Calculated properties

* Mn6O11F (C2): r²SCAN+U shortest Mn–O distance 1.83 Å, shortest Mn–F distance 2.02 Å
* P6/mmm LaCu2(0001) on Pm-3m NbRh3(100), fit 4: r²SCAN+rVV10 work per unit area to separate the interface into two free surfaces 3.83 J/m^2, shortest interatomic distance across the interface 2.40 Å, contact potential difference Φ(film) − Φ(substrate) -0.288 eV
* CoB(210) [Pnma] on a Bi2TeO5(100) [Aem2] substrate: r²SCAN+rVV10 with HSE06 band edges (remark: this method failed a lab check: a barrier's change between two metals on one substrate) E_c − E_F at the interface 0.72 eV, E_F − E_v at the interface 2.37 eV
* C12H26Br2CaN6O8 (P-1): r²SCAN+rVV10 C44 8.6 GPa, C55 10.3 GPa, C66 9.2 GPa, C14 -1.8 GPa, C15 -1.7 GPa, C16 1.8 GPa
* orthorhombic Ca2NiPt2 (Immm): r2SCAN meta-GGA temperature coefficient of resistance (TCR) at 300 K 0.35 % per K, electrical resistivity at 77 K 2.6 μΩ·cm, lowest 8 nm nanowire resistivity among the three axes at 300 K 25 μΩ·cm, current-weighted carrier mean free path ℓ (300 K) 18 nm, Drude momentum relaxation time at 300 K 29 fs, electronic thermal conductivity LσT at 300 K (Wiedemann–Franz) 51 W/(m K)
* orthorhombic ferrous sulphate (Pnma): r²SCAN+U conduction-band density-of-states effective mass 16 mₑ, N_c at 300 K 1.7e+21 cm^-3, energy offset of the next same-spin conduction band 0.00 eV, hole density-of-states effective mass 24 mₑ, effective valence band density of states (300 K) 2.9e+21 cm^-3, energy separation to the next valence band of the same spin 0.00 eV
* amorphous Zr50Ti39Nb11 oxide: r²SCAN+rVV10 (remark: a learned potential made the glass; this method failed its lab check; its conductivities tend to be low) κ_AF at 300 K 1.05 W/(m K), thermal diffusivity α at 300 K 0.417 mm²/s
* cubic Mo2Ta (Fd-3m): DFT-LDA calculated band gap E_g 0.00 eV
* trigonal Cd3Na2O6Sn (P3112), temperature: 300: Boltzmann equation in r²SCAN mean fractional phonon linewidth at T = 300 K from r²SCAN Boltzmann transport calculations 3.28 %, fraction of the phonon thermal conductivity carried by interband tunneling at 300 K (r2SCAN BTE) 22.08 %
* tetragonal AuPd3Zr8 (P4/mmm): r2SCAN meta-GGA shear modulus 49.3 GPa, modulus of elasticity 131 GPa, Poisson coefficient 0.33, mass density 8.49 g/cm³, hydrostatic bulk modulus 129 GPa, universal anisotropy factor A_U 0.75
* 3R β-CuSCN (R3m), Si on N's site: r²SCAN with HSE06 band edges number of unpaired electrons in the +1 charge state 0.00, number of unpaired electrons in the 0 charge state 1, number of unpaired electrons in the -1 charge state 0.00
* rhombohedral Au6SiSr2Zn (R-3m): r2SCAN meta-GGA electronic DOS at the Fermi energy 0.35 per eV per atom
* orthorhombic CoTb6Te2 (Pmc21): r²SCAN+rVV10 (remark: 4f moments left out) volume dependence of the magnetic moment, ∂ln m/∂ln V 3.66, hydrostatic bulk modulus 60.2 GPa
* trigonal Co2CuHf2MgSb3 (P3m1): r2SCAN meta-GGA volume 18.7 Å³ per atom
* tetragonal Fe2GaMn (I4/mmm): r2SCAN meta-GGA (remark: the magnetic order is undecided) maximum local magnetic moment 3.52 μ_B, magnetisation μ_0M 2.01 T, abs((N_↑ − N_↓)/(N_↑ + N_↓)) at E_F 65 %, energy change from FM to the most stable non-FM ordering 1 meV per magnetic atom
* tetragonal Cd3Te4Zn (I-42m), Cd_i: HSE06 hybrid DFT (remark: further charges may be stable) (2+/+) charge transition level above the VBM 1.32 eV, (2+/+) charge transition level below the CBM 0.39 eV, (+/0) charge transition level above the VBM 1.50 eV, (+/0) charge transition level below the CBM 0.21 eV
* tetragonal HfSc2Si2 (P4/mbm): r2SCAN meta-GGA ε″ (interband, 3 eV) 11, ε″ (interband, 5 eV) 8.8
* tetragonal Ge3LaRu (I4mm): r2SCAN meta-GGA superconducting energy gap 0.024 meV, London penetration length 58 nm, coherence length in the superconducting state 3600 nm, electronic heat capacity coefficient renormalised by electron-phonon coupling 6.3 mJ/(K² mol of formula units), electronic density of states N(E_F) for both spin directions 0.39 per eV per atom, plasma frequency 4.0 eV
* cubic GaIr (P213): r2SCAN meta-GGA V_zz at the Ga nucleus -6.71 ×10²¹ V/m², asymmetry parameter of the electric field gradient at Ga 0.00, magnitude of e²qQ/h at the Ga site 27.8 MHz, highest-frequency Ga NQR line 13.9 MHz
* tetragonal Cu4IrZn5 (P4/mmm): r2SCAN meta-GGA 400–700 nm absorption cross section per volume of a sphere in water in the small-particle limit 25 μm²/μm³, 700–1350 nm absorption cross section per volume of a sphere in water in the small-particle limit 2.6 μm²/μm³
* Ag2S2O7 (P-1): r2SCAN meta-GGA average phonon frequency of the Ag atoms 71 cm-1, average phonon frequency of the S atoms 652 cm-1, average phonon frequency of the O atoms 495 cm-1
* hexagonal Ba2Mn2OSb2 (P63/mmc): r²SCAN+rVV10 phonon cutoff frequency 600 cm-1, highest LO phonon frequency at Γ 600 cm-1, mean vibrational frequency 155 cm-1, Debye temperature from the mean lattice vibrational frequency 297 K, largest gap in the phonon spectrum 224 cm-1, zero-point energy 28.8 meV per atom
* cubic InPtRhZr (F-43m): r2SCAN meta-GGA 400–700 nm absorption cross section per volume of a sphere in water in the small-particle limit 12 μm²/μm³, 700–1350 nm absorption cross section per volume of a sphere in water in the small-particle limit 9.6 μm²/μm³
* tetragonal Al5BiN2P2 (I-4m2): vdW-DF3-opt1 (remark: doubtful) average DOS within approximately ±0.2 eV of the Fermi level 0.275 states/eV per atom